Simulation summary

compound  symmetry  case  theory  remark  result
Cr1 S6 Sc2 Tl3  C2/m, no. 12  -  r2SCAN  -  energy above hull 28 meV/atom; cohesive energy 4.28 eV/atom; density 5.85 g/cm³; formation energy with spin-orbit coupling -1.283 eV/atom
Rb2PdI2Br4  I4/mmm  -  r2SCAN  -  r2SCAN gap without the coupling 0.50 eV
Pt1 Se3 Te1 Ti1  P3m1, no. 156  neutral H in an interstitial position (H_i), 24-atom supercell  rVV10  -  density of states within about 0.4 eV of the Fermi level 0.551 states/eV per atom
Co3 Fe3 Hf4 Mn2  P-1, no. 2  -  HSE06  -  density of states within about 0.4 eV of the Fermi level 0.329 states/eV per atom; spin polarisation near the Fermi level 14.97 %; largest spin moment on one atom 3.214 μB
Mg4 Ni3 Sn8  P-4m2, no. 115  -  r2SCAN  -  mean Bader basin volume (Mg) 6.7 Å³; mean Bader basin volume (Ni) 18.1 Å³; mean Bader basin volume (Sn) 30.2 Å³
TiTaMoIr  F-43m  -  r2SCAN  -  states at Fermi level with spin-orbit coupling 0.23 per eV per atom
Al4 Ge1 S10 Zr1  Amm2, no. 38  +1% biaxial strain in (100), no Poisson relaxation  r2SCAN  -  calculated smallest direct gap 1.087 eV
Al1 Pd3  I4/mcm, no. 140  neutral C in an interstitial position (C_i), 32-site supercell, μ_Al at the Al-rich limit  PBEsol  doubtful  formation energy 0.85 eV
Cl3 Eu1 O12  P6_3/m, no. 176  151Eu Mössbauer effect  r2SCAN  -  isomer shift against EuF3 (Eu) -1.6 mm/s
amorphous Ni29Ti27Cu22P22  -  -  r2SCAN  a learned potential made the glass  density 6.553 g/cm³; formation energy -0.518 eV/atom
BeSiP2  I-42d  -  derived from AMSET without the carriers' screening of phonons (r2SCAN's bands fitted to HSE06's, with spin-orbit coupling), and from the phonons' Boltzmann equation (r2SCAN)  -  peak figure of merit with holes at 600 K for the lattice scaled from 300 K 0.059
Ir1 Ru1 Y2 Zn1  Imm2, no. 44  -  r2SCAN  -  resistivity times mean free path along worst axis 19.4 ×10⁻¹⁶ Ω m²
Ga1 Ru2 Sc1  Fm-3m, no. 225  -  r2SCAN  -  bulk modulus 183 GPa
Cu5 Pd5 Sr2  Pmmm, no. 47  -  r2SCAN  -  mean Bader basin volume (Sr) 17.8 Å³; mean Bader basin volume (Pd) 20.0 Å³; mean Bader basin volume (Cu) 13.8 Å³
Co1 Ru3 Si5 W1  P4mm, no. 99  -  PBEsol  without LO-TO splitting  highest zone-center phonon 455 cm-1
amorphous As23Se61Te16  -  -  r2SCAN+rVV10  a learned potential made the glass  mean Born charge (As) 1.81 e; mean Born charge (Se) -0.87 e; mean Born charge (Te) 0.77 e